compound & symmetry & case & method & remark & result \\
\hline
Zr3Te2S4 & P3m1 & (0001) surface & r2SCAN meta-GGA & - & surface energy γ 0.04 J m-2 \\
RbCoRuF6 & P-1 & - & r2SCAN+U & - & calculated E$_{g}$ 0.67 eV \\
GeF$_{3}$ & Fm$\bar{3}$m, cubic & - & r2SCAN meta-GGA & - & lowest optical phonon frequency at Γ (imaginary shown as negative) -50.62 1/cm; average high-frequency dielectric constant 2.397; long-wavelength index of refraction (isotropic average) 1.548; optical birefringence (extraordinary minus ordinary) 0.000 \\
ordered Rb$_{0.5}$Na$_{0.5}$Tl$_{2}$ & P6/mmm, hexagonal & - & r2SCAN meta-GGA & - & Tl 6s partial density of states at the Fermi level per eV per Tl atom 0.092; Tl 6p partial density of states at the Fermi level per eV per Tl atom 0.55 \\
ordered RbTa$_{0.5}$Nb$_{0.5}$O$_{3}$ & I4mm, tetragonal & - & r2SCAN meta-GGA & - & ε$_{elec}$ from r2SCAN 4.77 \\
HfO2 & P42/nmc & O vacancy, in the growth that favours it most & r2SCAN with HSE06 band edges & further charges may be stable & defect formation energy E^f for a mid-gap Fermi level -1.98 eV \\
Sc$_{2}$Al$_{4}$As$_{5}$Se & C2, monoclinic & - & HISS & - & atomic volume 19.1 Å³/atom \\
Tl$_{2}$Te$_{3}$O$_{7}$ & P$\bar{1}$, triclinic & for T = 300 K & r2SCAN meta-GGA & - & lattice thermal conductivity along the a axis 0.80 W/(m·K); b-axis lattice thermal conductivity 0.60 W/(m·K); κ$_{L}$ along c 0.51 W/(m·K) \\